Simulation summary

Q: What does HSE06 give for Na3TmBr6 (C2) (remark: 4f levels left out)?
A: The computed energy gap is 5.8 eV.

Q: What does PBEsol give for Cr3AlC2 MAX phase?
A: The average volume per atom is 10 Å³/atom.

Q: What does r²SCAN+rVV10 with HSE06 band edges give for N on Te's site in BiGeTe3 (P-31m) (in the growth that favours it most)?
A: The charge-state 0 formation energy (EF at the VB maximum) is 3.06 eV and the charge-state -1 formation energy (EF at the VB maximum) is 3.07 eV.

Task: estimate the r2SCAN result for tetragonal Ti4Pd (I4/mmm, #139).
Answer: density ρ 5.98 g/cm^3, energy above the lowest-energy combination of other phases 40 meV per atom, cohesion energy 4.80 eV atom⁻¹ and DOS at EF 0.87 per eV per atom

Q: What does r2SCAN give for a (100) slab of tetragonal SrCuSeF (P4/nmm, #129) (terminated by SrCuSeF over SrCuSeF)?
A: The half the trace of the surface stress tensor (tensile positive) is 0.0 N/m.

Q: What does r²SCAN with spin–orbit coupling give for tetragonal ScMnRu2 (P4/mmm, #123)?
A: The Mn orbital moment for magnetization along the c axis is 0.028 μ_B.

Q: What does r2SCAN give for hexagonal ScTaN2 (P6_3/mmc, #194)?
A: The elastic constant C11 is 586 GPa, the elastic constant C12 is 160 GPa, the elastic constant C13 is 139 GPa, the elastic constant C33 is 586 GPa and the elastic constant C44 is 203 GPa.

Q: What does r2SCAN give for hexagonal MnAuZn (P-62m, #189)?
A: The modulus of the Mn atomic spin moment with SO coupling is 4.10 μ_B and the total ms (with SOC) is 4.09 μB per formula unit.

Q: What does r2SCAN give for antiperovskite Mn3NiN (Pm-3m)?
A: The elastic constant C11 is 288 GPa, the elastic constant C12 is 61.9 GPa and the elastic constant C44 is 70.4 GPa.

Task: estimate the r2SCAN result for gamma-TiCu (P4/nmm).
Answer: N(EF) 0.58 per eV per atom

Q: What does r2SCAN give for orthorhombic Mg2Al (Cmcm, #63)?
A: The Drude plasma frequency is 7.86 eV, the root-mean-square Fermi velocity is 10.9 ×10⁵ m/s, the figure of merit ρ0λ is 9.25 ×10⁻¹⁶ Ω m², the lowest free-carrier plasma energy is 7.53 eV, the highest plasma frequency ωp in any direction is 8.05 eV and the ρλ product along the best axis is 8.75 ×10⁻¹⁶ Ω m².

Task: estimate the HSE03 result for tetragonal CaLaCo4Ge4 (P4/mmm, #123).
Answer: computed energy gap 0.0 eV

Q: What does PBEsol give for BaAu3Si (P4/nmm)?
A: The computed energy gap is 0.0 eV.

Task: estimate the r2SCAN result for recoil-free γ-ray resonance absorption by iridium-193 in cubic K2Ir3O9 (I23, #197).
Answer: Ir Mössbauer isomer shift with respect to iridium metal 0.29 mm/s

Q: What does HSE06 give for trigonal RbLiSbCl6 (P312, #149)?
A: The computed energy gap is 0.9 eV.

Q: What does r2SCAN give for Ba2Cu2ThS5 (C2/m)?
A: The formation energy from the elements is -1.8 eV atom⁻¹.